Calculated properties

Q: What does r2SCAN+rVV10 give for a Rb2O(111)/hexagonal MoTe2(0001) junction, coincidence cell 2?
A: The W_sep is 0.345 J/m2, the shortest interatomic distance across the interface is 3.60 Å and the interface dipole is -2.61 eV.

Task: estimate the r2SCAN+rVV10 result for Ia-3 Ho2O3(100) on P63mc GaN(11-20).
Answer: W_sep 1.29 J/m2, shortest interatomic distance across the interface 1.82 Å and interface dipole -0.0328 eV

Q: What does r2SCAN+rVV10 give for a Li3Sb(110)/In4Te3(010) junction?
A: The W_sep is 0.53 J/m2, the shortest interatomic distance across the interface is 2.79 Å and the interface dipole is 0.24 eV.

Q: What does r2SCAN+rVV10 give for a Ta(110)/Cr2AlC(10-10) junction?
A: The W_sep is 3.51 J/m2, the shortest interatomic distance across the interface is 2.13 Å and the Φ(film) − Φ(substrate) is 0.47 eV.